DFT results

## Zn3CuTa2 (space group P63/mmc)
r2SCAN results
Cu quadrupolar coupling magnitude: 15.2 MHz
highest-frequency Cu NQR line: 7.62 MHz
electric field gradient (EFG) V_zz at zinc nuclei: 4.38 ×10²¹ V/m²
quadrupole asymmetry parameter for zinc: 0.01
Zn quadrupolar coupling magnitude: 12.9 MHz
highest-frequency Zn NQR line: 3.87 MHz

## Be3K4O5 (space group C2/c)
r2SCAN results
static relative permittivity: 7.8

## Rh2NiYB (space group P4/mmm)
r2SCAN results
electric field gradient (EFG) V_zz at yttrium nuclei: -1.87 ×10²¹ V/m²
quadrupole asymmetry parameter for yttrium: 0.00
electric field gradient (EFG) V_zz at nickel nuclei: 2.47 ×10²¹ V/m²
quadrupole asymmetry parameter for nickel: 0.00
Ni quadrupolar coupling magnitude: 9.68 MHz
highest-frequency Ni NQR line: 4.84 MHz

## Ga3Pd4Sc (space group R-3m)
r2SCAN results
gallium 4p occupation number per atom: 2.2
gallium 4p band centre (filled states only, Fermi level at zero): -3.81 eV

## Ta16Ba13O48 (space group Fm-3m)
r2SCAN results
calculated energy gap: 0.00 eV

## Sr2CoWO6 (space group P21/c)
r2SCAN+U results
E_f: -2.63 eV per atom

## CuZnSe2 (space group R3m)
r2SCAN results
Zn quadrupolar coupling magnitude: 1.75 MHz
highest-frequency Zn NQR line: 0.525 MHz

## GeV2O7 (space group C2/c)
r2SCAN+U results
shear modulus G: 93 GPa
elastic modulus: 236 GPa